DFT results

Compound; Symmetry; Case; Functional; Result
Cu2CdGeSe2S2; C2; point defect In_{Cd}, in the growth limit that most favours this defect; r2SCAN with HSE06 band edges; "defect formation energy ΔH_D,q (q = +1, E_F = E_V) -0.25 eV; defect formation energy ΔH_D,q (q = 0, E_F = E_V) 0.94 eV; defect formation energy ΔH_D,q (q = -1, E_F = E_V) 2.89 eV"
(ClO2)GeF5; C222_1; -; HSE06; "calculated minimum vertical gap between the valence and conduction bands 3.98 eV; calculated band-gap energy (incl. SOC) 3.93 eV"